compound & space group & functional & result \\
\hline
P₄Sc₃Zr & Cmmm, #65 & r2SCAN meta-GGA & elastic stiffness constant C44 62.6 GPa; elastic stiffness constant C55 108 GPa; elastic stiffness constant C66 62.5 GPa \\
IrPTe & P2₁/c, #14 & r2SCAN meta-GGA & elastic stiffness constant C46 -25.9 GPa \\
Mg₄ScY₅ & P4/mmm, #123 & r2SCAN meta-GGA & elastic stiffness constant C11 63.1 GPa; elastic stiffness constant C12 29.3 GPa; elastic stiffness constant C13 39.5 GPa; elastic stiffness constant C33 55.1 GPa; elastic stiffness constant C44 46.8 GPa; elastic stiffness constant C66 37.2 GPa \\
Bi₂F₈Ni & C2/m, #12 & r2SCAN+U+rVV10 & elastic stiffness constant C44 41.4 GPa; elastic stiffness constant C55 34.2 GPa; elastic stiffness constant C66 43.3 GPa; elastic stiffness constant C15 41.4 GPa; elastic stiffness constant C25 11.4 GPa; elastic stiffness constant C35 21.6 GPa \\
AgBa₄Pd₃ & Pmm2, #25 & r2SCAN meta-GGA & elastic stiffness constant C44 17.7 GPa; elastic stiffness constant C55 13.1 GPa; elastic stiffness constant C66 16.4 GPa \\
Fe₄MnTi & F4̄3m, #216 & r2SCAN meta-GGA & elastic stiffness constant C11 262 GPa; elastic stiffness constant C12 101 GPa; elastic stiffness constant C44 90.2 GPa \\
AuGaTi & F4̄3m, #216 & r2SCAN meta-GGA & elastic stiffness constant C11 174 GPa; elastic stiffness constant C12 112 GPa; elastic stiffness constant C44 73.0 GPa \\
MnFeSi2O6 & C2/c & r2SCAN+U & elastic stiffness constant C46 2.8 GPa \\
C₇H₇NO₆Sr & P1̄, #2 & r2SCAN+rVV10 & elastic stiffness constant C45 10.6 GPa; elastic stiffness constant C46 7.8 GPa; elastic stiffness constant C56 2.8 GPa \\
AlCoFe₂ & Immm, #71 & r2SCAN meta-GGA & elastic stiffness constant C44 58.0 GPa; elastic stiffness constant C55 144 GPa; elastic stiffness constant C66 146 GPa \\
ordered W₀.₅Mo₀.₅Pt₂ & P4/mmm, #123 & r2SCAN meta-GGA & elastic stiffness constant C11 505 GPa; elastic stiffness constant C12 121 GPa; elastic stiffness constant C13 202 GPa; elastic stiffness constant C33 426 GPa; elastic stiffness constant C44 103 GPa; elastic stiffness constant C66 88.6 GPa \\
Ir₄La₇Pd & Cm, #8 & r2SCAN meta-GGA & elastic stiffness constant C11 92.5 GPa; elastic stiffness constant C12 48.9 GPa; elastic stiffness constant C13 41.8 GPa; elastic stiffness constant C22 93.2 GPa; elastic stiffness constant C23 40.7 GPa; elastic stiffness constant C33 86.8 GPa \\
B₃H₈Na & Pmn2₁, #31 & r2SCAN+rVV10 & elastic stiffness constant C11 30.6 GPa; elastic stiffness constant C12 20.5 GPa; elastic stiffness constant C13 8.3 GPa; elastic stiffness constant C22 37.2 GPa; elastic stiffness constant C23 11.6 GPa; elastic stiffness constant C33 28.2 GPa \\
FeGa₂Se₄ & I4̄, #82 & r2SCAN meta-GGA & elastic stiffness constant C16 6.5 GPa \\
Cu₆MnZn₂ & C2/m, #12 & r2SCAN meta-GGA & elastic stiffness constant C44 83.8 GPa; elastic stiffness constant C55 44.0 GPa; elastic stiffness constant C66 87.6 GPa; elastic stiffness constant C15 27.6 GPa; elastic stiffness constant C25 -0.6 GPa; elastic stiffness constant C35 -26.2 GPa \\
BeCd₄Te₅ & I4̄, #82 & r2SCAN+rVV10 and r2SCAN & elastic stiffness constant C11 64.0 GPa; elastic stiffness constant C12 33.6 GPa; elastic stiffness constant C13 38.8 GPa; elastic stiffness constant C33 61.7 GPa; elastic stiffness constant C44 23.4 GPa; elastic stiffness constant C66 18.9 GPa \\
MoNi₉Sc₂ & P4/mmm, #123 & r2SCAN meta-GGA & elastic stiffness constant C11 278 GPa; elastic stiffness constant C12 139 GPa; elastic stiffness constant C13 141 GPa; elastic stiffness constant C33 271 GPa; elastic stiffness constant C44 112 GPa; elastic stiffness constant C66 111 GPa \\
CGeMn₂Sc₂Si & Cm, #8 & r2SCAN meta-GGA & elastic stiffness constant C44 96.3 GPa; elastic stiffness constant C55 78.1 GPa; elastic stiffness constant C66 66.1 GPa; elastic stiffness constant C15 13.8 GPa; elastic stiffness constant C25 -0.2 GPa; elastic stiffness constant C35 0.9 GPa \\
NiSnY & Pnma, #62 & r2SCAN meta-GGA & elastic stiffness constant C44 54.3 GPa; elastic stiffness constant C55 53.2 GPa; elastic stiffness constant C66 52.1 GPa \\
AgCoY₃ & P1̄, #2 & r2SCAN meta-GGA & elastic stiffness constant C11 71.6 GPa; elastic stiffness constant C12 50.7 GPa; elastic stiffness constant C13 37.6 GPa; elastic stiffness constant C22 69.0 GPa; elastic stiffness constant C23 43.2 GPa; elastic stiffness constant C33 90.8 GPa \\
Ba₃InO₉Ru₂ & P6₃/mmc, #194 & r2SCAN meta-GGA & elastic stiffness constant C11 223 GPa; elastic stiffness constant C12 82.8 GPa; elastic stiffness constant C13 87.5 GPa; elastic stiffness constant C33 249 GPa; elastic stiffness constant C44 45.1 GPa \\
Br₂LaS₂Sb & P2₁/c, #14 & r2SCAN+rVV10 & elastic stiffness constant C11 62.3 GPa; elastic stiffness constant C12 27.8 GPa; elastic stiffness constant C13 18.8 GPa; elastic stiffness constant C22 49.8 GPa; elastic stiffness constant C23 12.5 GPa; elastic stiffness constant C33 29.0 GPa \\
Rh2IrSe6 & C2/m & r2SCAN meta-GGA & elastic stiffness constant C44 58.2 GPa; elastic stiffness constant C55 70.1 GPa; elastic stiffness constant C66 52.4 GPa; elastic stiffness constant C15 15.4 GPa; elastic stiffness constant C25 -3.4 GPa; elastic stiffness constant C35 17.1 GPa \\
CsCuF₆Rh & Imma, #74 & r2SCAN meta-GGA & elastic stiffness constant C44 1.7 GPa; elastic stiffness constant C55 29.8 GPa; elastic stiffness constant C66 17.8 GPa \\
Pd₂Ti₂Zn₃ & C2/m, #12 & r2SCAN meta-GGA & elastic stiffness constant C46 8.4 GPa \\
Al2TiCl8 & C2/c & r2SCAN+U+rVV10 & elastic stiffness constant C46 -2.6 GPa \\
Ba6Rh2PdAg & R3 & r2SCAN meta-GGA & elastic stiffness constant C15 -0.7 GPa \\
AsFePd & P2₁/m, #11 & r2SCAN meta-GGA & elastic stiffness constant C46 -2.1 GPa \\
IrS₅Y₆ & C2/m, #12 & r2SCAN meta-GGA & elastic stiffness constant C11 142 GPa; elastic stiffness constant C12 42.4 GPa; elastic stiffness constant C13 50.9 GPa; elastic stiffness constant C22 141 GPa; elastic stiffness constant C23 52.0 GPa; elastic stiffness constant C33 130 GPa \\
As₂IrLaNi & P4/nmm, #129 & r2SCAN meta-GGA & elastic stiffness constant C11 222 GPa; elastic stiffness constant C12 99.6 GPa; elastic stiffness constant C13 108 GPa; elastic stiffness constant C33 231 GPa; elastic stiffness constant C44 90.3 GPa; elastic stiffness constant C66 82.9 GPa \\
Sr8NiMn2N8 & C2/m & r2SCAN meta-GGA & elastic stiffness constant C11 103 GPa; elastic stiffness constant C12 37.5 GPa; elastic stiffness constant C13 39.8 GPa; elastic stiffness constant C22 148 GPa; elastic stiffness constant C23 44.4 GPa; elastic stiffness constant C33 115 GPa \\
Sc3Pd7Si4 & C2/m & r2SCAN meta-GGA & elastic stiffness constant C44 72.4 GPa; elastic stiffness constant C55 55.3 GPa; elastic stiffness constant C66 76.0 GPa; elastic stiffness constant C15 -9.8 GPa; elastic stiffness constant C25 4.2 GPa; elastic stiffness constant C35 7.1 GPa \\